Computed values

Q: What does LDA give for intermetallic Cu2CoAl4 (P4/mmm)?
A: The cell volume (7 atoms) is 92.45 Å³.

Q: What does PET-OMAD-S+D3(BJ) (machine-learned potential) give for Be2C (Fm-3m)?
A: The unit cell volume is 78.02 Å³ and the number of atoms in the cell is 12.

Task: estimate the r²SCAN result for AuGa2PSe2 (I-4m2).
Answer: volume of the conventional unit cell 276.8 Å³, number of atoms in the cell 12 and volume per atom 23.07 Å³

Q: What does r²SCAN give for intermetallic TaMn4Ru (F-43m)?
A: The unit cell volume (Z = 4) is 291.4 Å³ and the volume per atom is 12.14 Å³.

Q: What does PET-MAD-S 1.6 (machine-learned potential) give for Ga2AlPAs2 (I-4m2)?
A: The cell volume V (12 atoms) is 263.6 Å³.

Q: What does r2SCAN+U give for FeScO2(OH)2 (Cc)?
A: The unit cell volume is 285.4 Å³, the number of atoms in the cell is 32 and the volume per atom is 8.920 Å³.

Task: estimate the PBEsol result for GaAlB2P4 (Amm2).
Answer: unit-cell volume 249.4 Å³, number of formula units Z 2 and volume per atom 15.59 Å³

Q: What does r²SCAN give for rock-salt cobalt monoxide?
A: The conventional cell volume (Z = 4) is 75.68 Å³ and the volume per atom is 9.460 Å³.

Q: What does PBE give for hafnium zirconium nickel silicide (HfZrNiSi4) (Cmcm)?
A: The conventional cell volume is 440.4 Å³ and the number of atoms in the cell is 28.

Q: What does MACE-MPA-0 (machine-learned potential) give for PbCd4SeTe4 (R3m)?
A: The volume of the conventional unit cell (hexagonal axes, Z = 3) is 1126 Å³ and the volume per atom is 37.55 Å³.

Task: estimate the AM05 result for potassium sodium sulfide (KNa5S6) (Amm2).
Answer: cell volume (24 atoms) 584.6 Å³ and volume per atom 24.36 Å³

Task: estimate the PBE result for InGaAsSb (R3m).
Answer: unit cell volume (hexagonal axes) 361.1 Å³ and number of formula units Z 3

Task: estimate the r2SCAN+rVV10 result for CdPb4Se3Te2 (Cm).
Answer: volume of the unit cell 592.0 Å³, number of atoms in the cell 20 and volume per atom 29.60 Å³

Q: What does MACE-MPA-0 (machine-learned potential) give for rubidium mercury arsenide (RbHg4As3) (P4/mmm) (remark: doubtful: it relaxed to a cell whose proportions differ from the given one's by over 8%)?
A: The unit cell volume is 221.1 Å³ and the number of formula units Z is 1.

Task: estimate the r²SCAN result for RaCO3 (P63mc).
Answer: unit cell volume (Z = 2) 164.0 Å³

Q: What does r²SCAN give for barium nickel silicide (Ba2Ni2Si) (R-3m)?
A: The unit cell volume (hexagonal axes) is 408.6 Å³ and the number of atoms in the cell is 15.